Q: What does r2SCAN give for Ca₈N₄Se in F-43m?
A: The average Bader volume of Ca is 16.2 Å³, the average Bader volume of N is 24.7 Å³ and the average Bader volume of Se is 46.7 Å³.

Q: What does r2SCAN give for intermetallic TaMn₈Ru₃ in P3m1?
A: The average Bader volume of Ta is 14.6 Å³, the average Bader volume of Mn is 11.3 Å³ and the average Bader volume of Ru is 17.6 Å³.

Task: estimate the r²SCAN+rVV10 result for BaTeSe in Imm2.
Answer: average Bader volume of Ba 28.9 Å³, average Bader volume of Te 40.9 Å³ and average Bader volume of Se 36.0 Å³

Task: estimate the r2SCAN result for the yttrium palladium silver silicide YPdAgSi₂ in I-4m2.
Answer: average Bader volume of Y 15.5 Å³, average Bader volume of Pd 19.5 Å³, average Bader volume of Ag 18.2 Å³ and average Bader volume of Si 17.3 Å³

Task: estimate the r2SCAN result for the titanium nickel nitride Ti₄NiN₂ in Cmcm.
Answer: average Bader volume of Ti 9.9 Å³, average Bader volume of Ni 19.6 Å³ and average Bader volume of N 11.6 Å³

Task: estimate the r2SCAN result for Zr2Pd2SnGe in Pm.
Answer: average Bader volume of Zr 15.1 Å³, average Bader volume of Pd 22.4 Å³, average Bader volume of Sn 24.9 Å³ and average Bader volume of Ge 22.2 Å³

Task: estimate the r²SCAN+rVV10 result for CuLa₃SiSe₇ in P6₃.
Answer: average Bader volume of La 21.6 Å³, average Bader volume of Cu 14.6 Å³, average Bader volume of Si 7.9 Å³ and average Bader volume of Se 30.8 Å³

Task: estimate the r2SCAN result for TaPtSi in Pnma.
Answer: average Bader volume of Ta 14.0 Å³, average Bader volume of Pt 19.8 Å³ and average Bader volume of Si 11.4 Å³

Q: What does r2SCAN give for BaScAs₂O₈ in C2/m?
A: The average Bader volume of Ba is 25.5 Å³, the average Bader volume of Sc is 8.3 Å³, the average Bader volume of As is 8.0 Å³ and the average Bader volume of O is 16.7 Å³.

Q: What does r2SCAN give for the barium copper scandium oxide Ba₄Cu₃ScO₉ in Pm-3n?
A: The average Bader volume of Ba is 22.4 Å³, the average Bader volume of Cu is 12.5 Å³, the average Bader volume of Sc is 8.3 Å³ and the average Bader volume of O is 12.8 Å³.

Task: estimate the r2SCAN result for the calcium bismuth oxide CaBi₃O₆ in R-3.
Answer: average Bader volume of Ca 12.0 Å³, average Bader volume of Bi 18.6 Å³ and average Bader volume of O 15.5 Å³

Q: What does r2SCAN give for the calcium yttrium cobalt phosphide CaYCo₄P₄ in P4/mmm?
A: The average Bader volume of Ca is 11.8 Å³, the average Bader volume of Y is 13.7 Å³, the average Bader volume of Co is 11.5 Å³ and the average Bader volume of P is 16.7 Å³.

Task: estimate the r²SCAN+rVV10 result for RbCdBr3 in Pnma.
Answer: average Bader volume of Rb 27.2 Å³, average Bader volume of Cd 17.2 Å³ and average Bader volume of Br 36.4 Å³

Q: What does r2SCAN give for Lu11Y5O24 in C2?
A: The average Bader volume of Lu is 12.4 Å³, the average Bader volume of Y is 12.7 Å³ and the average Bader volume of O is 15.4 Å³.

Task: estimate the r²SCAN+U result for the cesium silver neptunium bromide Cs₃Ag₂NpBr₉ in P-3m1.
Answer: average Bader volume of Cs 41.6 Å³, average Bader volume of Ag 20.0 Å³, average Bader volume of Np 19.6 Å³ and average Bader volume of Br 39.4 Å³

Q: What does r2SCAN give for intermetallic Co₁₃Zn₃ in Amm2?
A: The average Bader volume of Co is 11.3 Å³ and the average Bader volume of Zn is 11.6 Å³.

Task: estimate the r²SCAN+rVV10 result for C8H14MgN4O8 in P21/c.
Answer: average Bader volume of Mg 4.7 Å³, average Bader volume of C 7.8 Å³, average Bader volume of O 16.9 Å³, average Bader volume of N 14.4 Å³ and average Bader volume of H 3.2 Å³

Q: What does r2SCAN give for the iron cobalt phosphide FeCoP in Pnma?
A: The average Bader volume of Fe is 9.7 Å³, the average Bader volume of Co is 9.8 Å³ and the average Bader volume of P is 12.8 Å³.

Q: What does r²SCAN+rVV10 give for CsHgPuSe3 in Cmcm?
A: The average Bader volume of Cs is 37.7 Å³, the average Bader volume of Hg is 24.3 Å³, the average Bader volume of Pu is 21.4 Å³ and the average Bader volume of Se is 35.6 Å³.

Q: What does r2SCAN give for LiCoGa5 in P4/mmm?
A: The average Bader volume of Li is 3.4 Å³, the average Bader volume of Co is 14.0 Å³ and the average Bader volume of Ga is 17.7 Å³.

Task: estimate the r2SCAN result for the lanthanum nickel palladium germanide La₃Ni₂Pd₂Ge₄ in Immm.
Answer: average Bader volume of La 21.7 Å³, average Bader volume of Ni 14.5 Å³, average Bader volume of Pd 23.4 Å³ and average Bader volume of Ge 20.6 Å³

Task: estimate the r2SCAN result for the silver bismuth selenide Ag₅BiSe₄ in Immm.
Answer: average Bader volume of Ag 22.3 Å³, average Bader volume of Bi 23.6 Å³ and average Bader volume of Se 26.6 Å³

Q: What does r²SCAN+rVV10 give for As₂Te₂S in R-3m?
A: The average Bader volume of As is 18.5 Å³, the average Bader volume of Te is 34.8 Å³ and the average Bader volume of S is 21.6 Å³.

Q: What does r2SCAN give for CaAlSi in P63/mmc?
A: The average Bader volume of Ca is 14.5 Å³, the average Bader volume of Al is 13.7 Å³ and the average Bader volume of Si is 38.0 Å³.